First-principles data

- CaGe₄O₉ (C2): DFT-r2SCAN (remark: signs depend on the cell's orientation) ions' part of the Pockels coefficient (r22) -2.92 pm/V, ions' part of the Pockels coefficient (r61) -1.80 pm/V, ions' part of the Pockels coefficient (r41) 0.76 pm/V, ions' part of the Pockels coefficient (r32) -0.99 pm/V, ions' part of the Pockels coefficient (r12) -0.52 pm/V, ions' part of the Pockels coefficient (r63) -0.47 pm/V
- AgBi5S8 (F-43m): r2SCAN and r2SCAN+rVV10 (remark: signs depend on the cell's orientation) ions' part of the Pockels coefficient (r41) -1.02 pm/V